{"formula": "Cl1 Ho1 O3 Se1", "sg": "Pnma", "xc": "r2SCAN shifted to the HSE06 gap", "index of refraction for a-polarized light (589 nm)": 1.77, "n (E ∥ b, λ = 589 nm)": 1.81, "refractive index along the c axis at 589 nm": 1.87}
{"formula": "Ag(110) on Ga2S3(010)", "xc": "r2SCAN+rVV10", "minimum interfacial distance [Å]": 2.45}
{"formula": "MgSiP2", "sg": "Pna21", "case": "at 300 K", "xc": "DFT (r2SCAN)", "ω at 50% κ_ph accumulation [cm⁻¹]": 65, "ω at 90% κ_ph accumulation [cm⁻¹]": 171}
{"formula": "monoclinic zirconia", "case": "Cl dopant on an O site paired with a missing O atom", "xc": "hybrid DFT (HSE06)", "metastable transition level (+3/+4) above E_v [eV]": 0.00, "metastable transition level (+3/+4) below E_c [eV]": 5.21}
{"formula": "Ag2 Be1 S4 Sn1", "sg": "I-4", "case": "wavelength: 248", "xc": "hybrid DFT (HSE06)", "n(248 nm, HSE06)": 2.81, "birefringence Δn (λ = 248 nm, HSE06 bands)": 0.192}
{"formula": "As1 O6 Sb1 Zn1(10-12)", "sg": "P-31c", "case": "terminated by 2 O, with O beneath", "xc": "DFT (r2SCAN)", "filled surface-state level above E_v [eV]": 0.61, "scalar surface stress ½ Tr f (positive if tensile) [N/m]": -0.2}
{"formula": "Bi2Te2O7", "sg": "C2/m", "xc": "DFT (r2SCAN)", "energy above the ground-state hull [meV/atom]": 52, "crystal binding energy relative to isolated atoms [eV per atom]": 3.81, "mass per unit volume [g/cc]": 7.04, "SOC-corrected formation energy [eV per atom]": -1.082}
{"formula": "melt-quenched amorphous Si0.87Al0.13O1.77N0.11", "xc": "r2SCAN+rVV10", "remark": "a learned potential made the glass", "dens. [g/cc]": 2.41}
{"formula": "Ag1 Sn1 Zr1", "sg": "Pnma", "xc": "DFT (r2SCAN)", "Im ε_inter at ħω = 3 eV": 16, "Im ε_inter at ħω = 5 eV": 10}
{"formula": "NaTlSn2F6", "sg": "R3", "xc": "r2SCAN+rVV10 shifted to the HSE06 gap", "absorption threshold for vertical transitions at α = 1 μm⁻¹ [eV]": 4.56, "calculated absorption onset relative to the band gap [eV]": 0.44, "absorption threshold for vertical transitions at α = 10 μm⁻¹ [eV]": 4.57, "direct optical absorption coefficient α at λ = 589 nm [per μm]": 0.00, "ideal solar cell efficiency for a 0.5 μm thick absorber with direct absorption only [%]": 0.0}
{"formula": "Li2PdO2", "sg": "Immm", "xc": "r2SCAN + SOC", "intrinsic electrical conductivity in the a direction divided by the relaxation time at 900 K [×10¹⁸ per Ω m s]": 0.0019, "σ_bb/τ at zero doping and T = 900 K [×10¹⁸ per Ω m s]": 0.00030, "undoped electrical conductivity over relaxation time along the c axis at 900 K [×10¹⁸ per Ω m s]": 0.0010}
{"formula": "Mg1 O12 W4", "sg": "P-42m", "xc": "r2SCAN+U", "logarithmic volume derivative of the magnetic moment": 0.94, "bulk modulus B [GPa]": 172}
{"formula": "Ge4 La2 Pd3 Zr1", "sg": "P-4m2", "xc": "DFT (r2SCAN)", "rigidity modulus [GPa]": 37.4, "Young's modulus E [GPa]": 101, "Poisson ratio": 0.35, "mass per unit volume [g/cc]": 7.93, "bulk modulus B [GPa]": 109, "universal elastic anisotropy index": 0.10}
{"formula": "Co1 O2 Zn1", "sg": "Pmn21", "xc": "r2SCAN+U", "maximum magnetic moment on an individual atom [Bohr magnetons]": 2.47, "saturation magnetization [T]": 0.00, "magnetic energy difference ΔE = E_other − E_FM (lowest-energy other order) [meV per magnetic atom]": -28}
{"formula": "F7 O1 V3", "sg": "C2221", "xc": "hybrid DFT (HSE06)", "maximum absolute site-projected moment within V spheres [Bohr magnetons]": 1.55, "maximum absolute site-projected moment within O spheres [Bohr magnetons]": 0.17}
{"formula": "MgGe2O5", "sg": "Cmcm", "xc": "hybrid DFT (HSE06)", "calculated bandgap energy [eV]": 4.37}
{"formula": "GaCrRuO6", "sg": "P42nm", "xc": "r2SCAN+U", "energy above the ground-state hull [meV/atom]": 26, "mass per unit volume [g/cc]": 5.87}
{"formula": "Hf6 N1 Zn6", "sg": "Fd-3m", "xc": "DFT (r2SCAN)", "enthalpy of formation [eV per atom]": -0.55}
{"formula": "Cd1 Cl6 Cs2 Mn1", "sg": "Fm-3m", "xc": "r2SCAN+U+rVV10", "max. atomic-sphere spin moment m_s [Bohr magnetons]": 4.48}
{"formula": "Br6 Cs1 Pb1 Sb1", "sg": "P312", "xc": "hybrid DFT (HSE06)", "calculated bandgap energy [eV]": 3.51}
{"formula": "Cl4 O1 Os1 Rb1", "sg": "C2/m", "xc": "r2SCAN+rVV10", "magnetic moment per atom [μ_B/atom]": 0.00}
{"formula": "Li3 Pa1 Te6 V2", "sg": "C2/m", "xc": "r2SCAN+rVV10", "energy above the ground-state hull [meV/atom]": 0.0, "crystal binding energy relative to isolated atoms [eV per atom]": 3.99, "mass per unit volume [g/cc]": 6.16, "SOC-corrected formation energy [eV per atom]": -0.945}
{"formula": "C15H21NO2", "sg": "P-1", "xc": "r2SCAN+rVV10", "enthalpy of formation [eV per atom]": -0.21}
{"formula": "Hf1 P1 Ru1", "sg": "Pnma", "xc": "Eliashberg theory (on r2SCAN's linear response, with PBEsol's spin-orbit correction)", "clean-limit coherence length (r2SCAN, with any SOC correction) [nm]": 16, "r2SCAN λ⟨ω²⟩ with spin-orbit correction where applied [meV²]": 468}
{"formula": "Ge1 Se3 Sr1", "sg": "P21/c", "xc": "r2SCAN+rVV10", "calculated bandgap energy [eV]": 0.84}
{"formula": "PdSeO3", "sg": "C2/m", "case": "C on O's site, site 4i at 0.11 0 0.87, in equilibrium with the phases into which the crystal would decompose", "xc": "r2SCAN+rVV10 with HSE06 band edges", "charge-state +1 formation energy (E_F at the VB maximum) [eV]": 4.98, "charge-state 0 formation energy (E_F at the VB maximum) [eV]": 4.61, "charge-state -1 formation energy (E_F at the VB maximum) [eV]": 5.91, "charge-state -2 formation energy (E_F at the VB maximum) [eV]": 8.10}
{"formula": "Ge1 H4 K4 N2 O3", "sg": "P21/c", "xc": "DFT (r2SCAN)", "main component V_zz of the EFG tensor at Ge [×10²¹ V/m²]": 7.40, "Ge quadrupolar asymmetry parameter η_Q": 0.07, "absolute value of the nuclear quadrupole coupling constant of germanium [MHz]": 35.1, "highest-frequency Ge NQR line [MHz]": 5.85}
{"formula": "As1 La1 Pt1", "sg": "I41md", "xc": "r2SCAN+rVV10", "N(E) within ~0.2 eV of E_F [states/eV per atom]": 0.414}
{"formula": "Ir1 Mn1 Zn4", "sg": "C2/m", "xc": "hybrid DFT (HSE06)", "cell volume per atom [Å³ per atom]": 14.2}
{"formula": "Ca2 Ga1 In1 N2", "sg": "P4mm", "xc": "DFT-PBEsol", "remark": "without LO-TO splitting", "top zone-centre optical mode [cm⁻¹]": 692}
{"formula": "F4 Na2 Np1 O2", "sg": "C2/m", "xc": "DFT (r2SCAN)", "magnetic moment per atom [μ_B/atom]": 0.00}
{"formula": "Bi1 K3 O6 Zn2", "sg": "C2/m", "xc": "DFT (r2SCAN)", "enthalpy of formation [eV per atom]": -1.47}